We ran r2SCAN+U on CoBaP2O7 (P-1) and found that its electron density of states mass is 24 m_e, its effective density of conduction states at 300 K is 3e+21 per cm³, its distance to the next conduction band of its spin is 0.06 eV, its hole density of states mass is 14 m_e, its effective density of valence states at 300 K is 1.3e+21 per cm³ and its distance to the next valence band of its spin is 0.06 eV.

When terbium substituting for hafnium in Hf3GeO8 (I-42m) (site 2a at 0 0 0) is calculated with r2SCAN with HSE06 band edges (remark: 4f levels left out), the transition level above valence band (0/-1) is 0.75 eV and the transition level below conduction band (0/-1) is 5.63 eV.